DFT results

Compound	Space group	Functional	Result
PbTe(110) on a CsCl(110) substrate	-	r²SCAN+rVV10	work of separation W_sep 0.26 J m-2; smallest cross-interface atomic separation 3.04 Å; dipole-induced potential shift at the interface 0.91 eV
LiTlSrO3	P21/m	r²SCAN	average Bader charge of Li 0.87 e; average Bader charge of Tl 1.47 e; average Bader charge of Sr 1.60 e; average Bader charge of O -1.31 e